Computed values

crystal; symmetry; case; experimental value; theory; remark; result
D019 trititanium aluminide; -; -0.5% biaxial strain in the (11-20) plane; unstrained Ti3Al (P63/mmc): band gap = 0 eV (metallic, no gap); DFT (PBEsol); -; computed band gap 0.00 eV
tetragonal In2GaAs3; I-4m2; -; -; r2SCAN+rVV10; -; "field gradient Vzz (In) -1.90 ×10²¹ V/m²; field gradient's asymmetry (In) 0.56; quadrupole coupling size (In) 35.4 MHz; highest NQR line (In) 5.75 MHz; field gradient Vzz (Ga) 1.84 ×10²¹ V/m²; field gradient's asymmetry (Ga) 0.00"
orthorhombic TaMoAuAl5; Pmm2; -; -; hybrid DFT (HSE06); without LO-TO splitting; top optical phonon 380 cm-1
trigonal MgHgS2; P3m1; -; -; DFT (r2SCAN); without LO-TO splitting; top optical phonon 327 cm-1
rhombohedral GeSn2S3Se3; R3; -; -; OFR2; -; mean electron mass 0.38 m_e
hexagonal Ca5MnPb3; P63/mcm; -; -; DFT (r2SCAN); -; "field gradient Vzz (Mn) -2.13 ×10²¹ V/m²; field gradient's asymmetry (Mn) 0.00; quadrupole coupling size (Mn) 17.0 MHz; highest NQR line (Mn) 5.10 MHz; field gradient Vzz (Pb) -29.9 ×10²¹ V/m²; field gradient's asymmetry (Pb) 0.42"
monoclinic Sc3Hf2N4; C2/m; -; -; DFT (r2SCAN); -; states at the Fermi level 0.31 per eV per atom
Mg3Zn4Ga2; C2/m; -; -; DFT (r2SCAN); -; "elastic constant (C44) 29.2 GPa; elastic constant (C55) 36.1 GPa; elastic constant (C66) 38.2 GPa; elastic constant (C15) -19.3 GPa; elastic constant (C25) -10.7 GPa; elastic constant (C35) -5.2 GPa"
monoclinic C10H11N3O3; Cc; -; -; r2SCAN+rVV10 shifted to the HSE06 gap; -; "onset of direct absorption at 1 per μm 3.25 eV; computed onset above band gap 0.03 eV; onset of direct absorption at 10 per μm 3.36 eV; direct absorption at 589 nm 0.00 per μm; efficiency of an ideal solar cell 0.5 μm thick by direct absorption 2.5 %"
monoclinic Sr3NiScO6 (0 1 0); C2/c; top layer 2 Sr, then 2 O, from the bulk band edges; -; r2SCAN+U; -; surface ionization energy 3.02 eV
monoclinic Ir7NiSn2Ge2; Cm; -; -; N12; doubtful: it includes the strain energy of another functional's geometry; energy of mixing from Ir7NiGe4 and Ir7NiSn4 in the C2/m structure 9.157 meV/atom
orthorhombic Ba2CaBi2; Cmc21; lanthanum dopant on a barium site, site 4a at 0 0.04 0, in the growth that favours it most; -; r2SCAN+rVV10 with HSE06 band edges; -; formation energy with Fermi level in mid gap 0.53 eV